First-principles data

| Formula | Space group | Functional | Electron mobility in the photodiode [cm² V⁻¹ s⁻¹] | Hole drift mobility in the photodiode [cm² V⁻¹ s⁻¹] |
|---|---|---|---|---|
| SnS₂ | Fdd2, orthorhombic | AMSET (on r²SCAN's bands) | 43.4 | 0.5 |